Simulation summary

TlTe$_3$ in Cmcm, No. 63 was studied in r2SCAN+rVV10, where its width of the hyperbolic energy window equals 2.43 eV, its chroma √(a*² + b*²) equals 9, its lightness L* equals 87, its redness (a*) equals -3, its colour coordinate b* equals 9 and its lowest plasma energy ħω_p over all polarisations equals 0.34 eV.

Within r2SCAN+rVV10, NaBaCu2As2 in P-3m1 is found to have a width of the hyperbolic energy window of 0.45 eV, a chroma √(a*² + b*²) of 18, a lightness L* of 63, a redness (a*) of 9, a colour coordinate b* of 16 and a lowest plasma energy ħω_p over all polarisations of 1.03 eV.

LiCaAl in Imma, No. 74 was studied in r²SCAN, where its width of the hyperbolic energy window equals 0.00 eV, its chroma √(a*² + b*²) equals 9, its lightness L* equals 86, its redness (a*) equals -2, its colour coordinate b* equals 9 and its lowest plasma energy ħω_p over all polarisations equals 3.71 eV.

Within r²SCAN, Mg$_2$CdIn in I4/mmm, No. 139 is found to have a width of the hyperbolic energy window of 0.00 eV, a chroma √(a*² + b*²) of 2, a lightness L* of 93, a redness (a*) of -1, a colour coordinate b* of -2 and a lowest plasma energy ħω_p over all polarisations of 7.51 eV.

Within r²SCAN, VMoB$_3$ in Cmcm, No. 63 is found to have a width of the hyperbolic energy window of 0.00 eV, a chroma √(a*² + b*²) of 9, a lightness L* of 79, a redness (a*) of 3, a colour coordinate b* of 9 and a lowest plasma energy ħω_p over all polarisations of 4.21 eV.

LiZnGa in Pnma, No. 62 was studied in r²SCAN, where its width of the hyperbolic energy window equals 0.00 eV, its chroma √(a*² + b*²) equals 6, its lightness L* equals 82, its redness (a*) equals 0.00, its colour coordinate b* equals -6 and its lowest plasma energy ħω_p over all polarisations equals 4.94 eV.

Within r2SCAN+rVV10, Ti$_2$VAu in P4$_2$/mmc, No. 131 is found to have a width of the hyperbolic energy window of 0.00 eV, a chroma √(a*² + b*²) of 8, a lightness L* of 82, a redness (a*) of 1, a colour coordinate b* of 8 and a lowest plasma energy ħω_p over all polarisations of 1.78 eV.

rhodium monoarsenide in P6$_3$/mmc, No. 194 was studied in r²SCAN, where its width of the hyperbolic energy window equals 0.00 eV, its chroma √(a*² + b*²) equals 12, its lightness L* equals 79, its redness (a*) equals 5, its colour coordinate b* equals 11 and its lowest plasma energy ħω_p over all polarisations equals 6.27 eV.

Within r²SCAN, r-TiAl$_2$ is found to have a width of the hyperbolic energy window of 0.00 eV, a chroma √(a*² + b*²) of 5, a lightness L* of 78, a redness (a*) of -1, a colour coordinate b* of 5 and a lowest plasma energy ħω_p over all polarisations of 2.70 eV.

SrPtIn in Pnma was studied in r²SCAN, where its width of the hyperbolic energy window equals 0.00 eV, its chroma √(a*² + b*²) equals 10, its lightness L* equals 72, its redness (a*) equals 8, its colour coordinate b* equals -6 and its lowest plasma energy ħω_p over all polarisations equals 3.41 eV.

Y2MgCu2 in P4/mbm was studied in r²SCAN, where its width of the hyperbolic energy window equals 0.00 eV, its lightness L* equals 78, its redness (a*) equals 3, its colour coordinate b* equals 2, its lowest plasma energy ħω_p over all polarisations equals 3.93 eV and its fraction of incident solar radiation absorbed by a flat surface equals 35 %.

Within r²SCAN, YIrP in P-6m2, No. 187 is found to have a width of the hyperbolic energy window of 0.26 eV, a chroma √(a*² + b*²) of 19, a lightness L* of 78, a redness (a*) of 0.00, a colour coordinate b* of 19 and a lowest plasma energy ħω_p over all polarisations of 2.77 eV.

Within r²SCAN, BaMgSi in P4/nmm, No. 129 is found to have a width of the hyperbolic energy window of 0.00 eV, a chroma √(a*² + b*²) of 3, a lightness L* of 76, a redness (a*) of -2, a colour coordinate b* of 3 and a fraction of incident solar radiation absorbed by a flat surface of 56 %.

Within r²SCAN, CuAl in Pm-3m, No. 221 is found to have a width of the hyperbolic energy window of 0.00 eV, a chroma √(a*² + b*²) of 2, a lightness L* of 91, a redness (a*) of -1, a colour coordinate b* of -1 and a lowest plasma energy ħω_p over all polarisations of 7.34 eV.

rock-salt titanium carbide in Fm-3m, No. 225 was studied in r²SCAN, where its width of the hyperbolic energy window equals 0.00 eV, its chroma √(a*² + b*²) equals 2, its lightness L* equals 74, its redness (a*) equals 2, its colour coordinate b* equals -1 and its lowest plasma energy ħω_p over all polarisations equals 3.82 eV.

Li$_7$Pt$_4$Bi$_4$ in P-43m, No. 215 was studied in r2SCAN+rVV10, where its width of the hyperbolic energy window equals 0.00 eV, its chroma √(a*² + b*²) equals 32, its lightness L* equals 65, its redness (a*) equals 30, its colour coordinate b* equals 10 and its lowest plasma energy ħω_p over all polarisations equals 5.33 eV.

TaSeS in P3m1, No. 156 was studied in r²SCAN, where its width of the hyperbolic energy window equals 0.24 eV, its chroma √(a*² + b*²) equals 25, its lightness L* equals 69, its redness (a*) equals 5, its colour coordinate b* equals 25 and its lowest plasma energy ħω_p over all polarisations equals 2.32 eV.

TaNbN$_2$Cl$_2$ in P2$_1$/m, No. 11 was studied in r2SCAN+rVV10, where its width of the hyperbolic energy window equals 0.63 eV, its chroma √(a*² + b*²) equals 1, its lightness L* equals 61, its redness (a*) equals -1, its colour coordinate b* equals -1 and its fraction of incident solar radiation absorbed by a flat surface equals 71 %.

Within r²SCAN, Zr$_3$Se$_4$ in Cmmm, No. 65 is found to have a width of the hyperbolic energy window of 0.00 eV, a chroma √(a*² + b*²) of 28, a lightness L* of 66, a redness (a*) of 18, a colour coordinate b* of 22 and a lowest plasma energy ħω_p over all polarisations of 4.15 eV.

Within r²SCAN, SrPd$_3$Ga$_2$ in P6/mmm, No. 191 is found to have a width of the hyperbolic energy window of 0.00 eV, a chroma √(a*² + b*²) of 12, a lightness L* of 84, a redness (a*) of -3, a colour coordinate b* of 12 and a lowest plasma energy ħω_p over all polarisations of 2.58 eV.

Within r²SCAN, LuZr$_3$S$_6$ in C2/m, No. 12 is found to have a width of the hyperbolic energy window of 0.46 eV, a chroma √(a*² + b*²) of 5, a lightness L* of 49, a redness (a*) of 0.00, a colour coordinate b* of -4 and a lowest plasma energy ħω_p over all polarisations of 2.86 eV.

BiTe in P-3m1 was studied in r2SCAN+rVV10, where its width of the hyperbolic energy window equals 0.00 eV, its chroma √(a*² + b*²) equals 4, its lightness L* equals 87, its redness (a*) equals -1, its colour coordinate b* equals -4 and its fraction of incident solar radiation absorbed by a flat surface equals 37 %.

Li$_2$RhAs in F-43m, No. 216 was studied in r²SCAN, where its width of the hyperbolic energy window equals 0.00 eV, its chroma √(a*² + b*²) equals 7, its lightness L* equals 77, its redness (a*) equals -6, its colour coordinate b* equals -1 and its lowest plasma energy ħω_p over all polarisations equals 6.35 eV.

Within r²SCAN, LiCa$_3$Al$_8$ in P-4m2, No. 115 is found to have a width of the hyperbolic energy window of 0.00 eV, a chroma √(a*² + b*²) of 7, a lightness L* of 79, a redness (a*) of 6, a colour coordinate b* of -3 and a lowest plasma energy ħω_p over all polarisations of 5.67 eV.